DFT results

| Formula | Symmetry | System | Method | Remark | Result |
|---|---|---|---|---|---|
| alpha-Ge3N4 | - | zinc substitutional on germanium (Zn_{Ge}) (site 1 of 2), 1-in-12 replacement | HISS | doubtful | calculated largest eigenvalue gap in the neighborhood of the Fermi level 2.209 eV |
| LaYPd2O5 | Pm | - | SCAN+rVV10 | - | cell volume per atom 13.1 A^3/atom |
| FeP2(001) (Pnnm) on ZnAs(001) (Pbca) | - | - | r2SCAN+rVV10 | - | interfacial work of separation 1.63 J/m2; shortest interfacial contact distance 2.29 Å; interface dipole (ID) 0.40 eV |
| MnGa2O4 | C2/m, #12 | (110)-oriented surface, 8.6 Å thick | DFT (r2SCAN) | not the ground state | surface EA 3.86 eV |
| CdBr2(0001) (P63mc) [4H polytype] on Ca2GeO4(101) (Pnma) | - | - | r2SCAN+rVV10 | - | interfacial work of separation 0.268 J/m2; shortest interfacial contact distance 3.15 Å; interface dipole (ID) 0.124 eV |
| Ti4Ir2Zn3 | C2/m | 193Ir Mössbauer spectrum | DFT (r2SCAN) | - | δ(Ir) relative to metallic Ir 2.31 mm/s |
| LiCeBi2 | P4/nmm, #129 | - | r2SCAN+rVV10 | - | magnitude of m_s(Ce) with SOC 1.01 μ_B |
| Rb3IrO6 | P4/mnc, #128 | - | DFT (r2SCAN) | - | distance to the convex hull 90 meV per atom; atomisation energy per atom 3.72 eV atom⁻¹; density 4.89 g/cm3; formation energy per atom including spin-orbit coupling -1.086 eV atom⁻¹ |